Computed values

rVV10 run on Pt5Se6Te4 in P-3m1, #164 finished: unit cell volume = 352.8 Å³, number of formula units Z = 1
HSE06 run on Ti4CuNi in P4/mmm, #123 finished: conventional cell volume = 89.17 Å³, number of formula units Z = 1
PET-OMat-S (machine-learned potential) run on Nb8Ge in Fmmm, #69 finished: volume of the conventional unit cell = 649.4 Å³, number of atoms in the cell = 36, volume per atom = 18.04 Å³
LAK run on BaSrAgBi in F-43m, #216 finished: unit cell volume (16 atoms) = 595.6 Å³